DFT results

[PET-OMAD-S+D3(BJ) (machine-learned potential)] zinc-blende ZnS [F-43m]: volume of the conventional unit cell (8 atoms) = 149.4 Å³
[DFT-PBEsol] pyrite-type RhTe₂: unit cell volume (Z = 4) = 265.8 Å³
[DFT-PBE] chalcopyrite CuInTe₂: unit cell volume = 500.9 Å³, number of formula units Z = 4, volume per atom = 31.31 Å³
[DFT-r2SCAN] monoclinic Li₃Ca₂RuO₆ [No. 12]: volume of the conventional unit cell = 266.9 Å³, number of atoms in the cell = 24